DFT results

DFT (r2SCAN) predicts that Sc2ZnIn2 (Amm2) has a colour parameter L* of 75, a redness (a*) of 0.00, a CIELAB yellow-blue coordinate b* of 1 and a chroma C* of 1. r2SCAN+rVV10 predicts that LaMgInBi3 (P21/m) has a colour parameter L* of 78, a redness (a*) of -1, a CIELAB yellow-blue coordinate b* of -2 and a chroma C* of 3. DFT (r2SCAN) gives PdPtSn2 (P21/m) a colour parameter L* of 83, a redness (a*) of 3, a CIELAB yellow-blue coordinate b* of 4 and a chroma C* of 5. r2SCAN+rVV10 predicts that BaInBi3 (Pmn21) has a colour parameter L* of 76, a redness (a*) of 2, a CIELAB yellow-blue coordinate b* of -1 and a chroma C* of 2. DFT (r2SCAN) predicts that SrPtIn4 (Pmma) has a colour parameter L* of 85, a redness (a*) of 0.00, a CIELAB yellow-blue coordinate b* of 0.00 and a chroma C* of 0.00. DFT (r2SCAN) gives Mg6AlSn (Amm2) a colour parameter L* of 94, a redness (a*) of 0.00, a CIELAB yellow-blue coordinate b* of 0.00 and a chroma C* of 0.00. DFT (r2SCAN) predicts that TmCoC2 (Amm2) has a colour parameter L* of 66, a redness (a*) of 6, a CIELAB yellow-blue coordinate b* of -4 and a chroma C* of 7. DFT (r2SCAN) gives LaMgZn2Ga2 (P-3m1) a colour parameter L* of 80, a redness (a*) of 1, a CIELAB yellow-blue coordinate b* of -2 and a chroma C* of 2. r2SCAN+rVV10 predicts that Fr2Te2Se3 (C2/m) has a colour parameter L* of 68, a redness (a*) of 6, a CIELAB yellow-blue coordinate b* of 10 and a chroma C* of 12. DFT (r2SCAN) predicts that CrFe12Ge3 (Pm-3m) has a colour parameter L* of 84, a redness (a*) of -1, a CIELAB yellow-blue coordinate b* of 10 and a chroma C* of 10. DFT (r2SCAN) gives LaY2In9 (P4/mmm) a colour parameter L* of 88, a redness (a*) of -1, a CIELAB yellow-blue coordinate b* of 2 and a chroma C* of 2. DFT (r2SCAN) gives Ti5NiPd4 (P4/mmm) a colour parameter L* of 75, a redness (a*) of 3, a CIELAB yellow-blue coordinate b* of 3 and a chroma C* of 5. DFT (r2SCAN) predicts that NdAsS (Pnma) has a colour parameter L* of 71, a redness (a*) of -3, a CIELAB yellow-blue coordinate b* of 5 and a chroma C* of 6. DFT (r2SCAN) predicts that La7In (Fm-3m) has a colour parameter L* of 89, a redness (a*) of -3, a CIELAB yellow-blue coordinate b* of 4 and a chroma C* of 5. DFT (r2SCAN) gives Co8FeS8 (Fm-3m) a colour parameter L* of 84, a redness (a*) of -3, a CIELAB yellow-blue coordinate b* of -1 and a chroma C* of 3. DFT (r2SCAN) predicts that Ti8C3P2N3 (P-3m1) has a colour parameter L* of 76, a redness (a*) of 5, a CIELAB yellow-blue coordinate b* of 5 and a chroma C* of 7. DFT (r2SCAN) predicts that Ti3Ni2Si4 (C2/m) has a colour parameter L* of 75, a redness (a*) of 1, a CIELAB yellow-blue coordinate b* of 3 and a chroma C* of 3. DFT (r2SCAN) predicts that Sc2MgAl9 (P4/mmm) has a colour parameter L* of 87, a redness (a*) of -2, a CIELAB yellow-blue coordinate b* of 1 and a chroma C* of 2. DFT (r2SCAN) gives LaPt2Ga (Pnma) a colour parameter L* of 79, a redness (a*) of -1, a CIELAB yellow-blue coordinate b* of 4 and a chroma C* of 4. DFT (r2SCAN) gives Ni3Zn2Ge (P-3m1) a colour parameter L* of 72, a redness (a*) of 2, a CIELAB yellow-blue coordinate b* of 5 and a chroma C* of 5. DFT (r2SCAN) gives Sr2CaZn3Sn4 (P-4m2) a colour parameter L* of 77, a redness (a*) of 3, a CIELAB yellow-blue coordinate b* of -4 and a chroma C* of 5. DFT (r2SCAN) predicts that Sr2InSn (P21/m) has a colour parameter L* of 73, a redness (a*) of 2, a CIELAB yellow-blue coordinate b* of -1 and a chroma C* of 2. DFT (r2SCAN) gives Sr2ScO4 (I4/mmm) a colour parameter L* of 41, a redness (a*) of 30, a CIELAB yellow-blue coordinate b* of 28 and a chroma C* of 41. DFT (r2SCAN) predicts that V2Ru5Ge (Pbam) has a colour parameter L* of 85, a redness (a*) of 0.00, a CIELAB yellow-blue coordinate b* of -1 and a chroma C* of 1. DFT (r2SCAN) gives V4Cr3Ni (Pmmm) a colour parameter L* of 78, a redness (a*) of 0.00, a CIELAB yellow-blue coordinate b* of -5 and a chroma C* of 5. DFT (r2SCAN) predicts that Ti6ON2 (P-31m) has a colour parameter L* of 76, a redness (a*) of 0.00, a CIELAB yellow-blue coordinate b* of 5 and a chroma C* of 5. DFT (r2SCAN) gives Zr6SnBi (Amm2) a colour parameter L* of 78, a redness (a*) of 1, a CIELAB yellow-blue coordinate b* of 4 and a chroma C* of 4. DFT (r2SCAN) predicts that CaYPd2Si4 (Amm2) has a colour parameter L* of 72, a redness (a*) of 1, a CIELAB yellow-blue coordinate b* of 5 and a chroma C* of 5. DFT (r2SCAN) gives Hf2Zr3TaN6 (C2/m) a colour parameter L* of 96, a redness (a*) of -1, a CIELAB yellow-blue coordinate b* of 6 and a chroma C* of 6. DFT (r2SCAN) gives Ni6Cu5Si (Cmmm) a colour parameter L* of 82, a redness (a*) of 0.00, a CIELAB yellow-blue coordinate b* of 7 and a chroma C* of 7. r2SCAN+rVV10 predicts that SrPdSnSb (Cmcm) has a colour parameter L* of 78, a redness (a*) of 1, a CIELAB yellow-blue coordinate b* of 9 and a chroma C* of 9. DFT (r2SCAN) gives Ca2Pt4Ga3 (Cmce) a colour parameter L* of 80, a redness (a*) of 1, a CIELAB yellow-blue coordinate b* of 8 and a chroma C* of 8.